Calculated properties

Ni$_3$Pd$_5$ in No. 65 | r2SCAN | unit-cell volume 215.7 Å³ | number of atoms in the cell 16 | volume per atom 13.48 Å³
In$_2$AlAsSb$_2$ in No. 1 | r2SCAN | unit-cell volume (Z = 1) 184.9 Å³